DFT results

Ta$_{19}$Nb$_{4}$TlBi (space group #99) by r2SCAN -> volume of the conventional unit cell (Z = 1) 475.3 Å³
Mg$_{2}$ScAl$_{3}$O$_{8}$ (space group #8) by optPBE-vdW -> volume of the conventional unit cell 262.9 Å³, number of formula units Z 2
YScF6 (space group Fm-3m) by LDA -> volume of the conventional unit cell 563.6 Å³, number of atoms in the cell 32
cubic perovskite YAlO3 (space group Pm-3m) by PBE -> volume of the conventional unit cell (Z = 1) 51.19 Å³
FeCo$_{3}$ (space group #221) by optB88-vdW -> volume of the conventional unit cell 43.89 Å³, number of formula units Z 1
PbZnTe$_{2}$ (space group #140) by r2SCAN+SOC -> volume of the conventional unit cell (16 atoms) 459.0 Å³, volume per atom 28.69 Å³
Ti$_{3}$Co$_{2}$NiGeSi$_{2}$ (space group #6) by MACE-MPA-0 (machine-learned potential) -> volume of the conventional unit cell 119.9 Å³, number of formula units Z 1
ZrPd$_{6}$In (space group #123) by PBEsol -> volume of the conventional unit cell (8 atoms) 125.1 Å³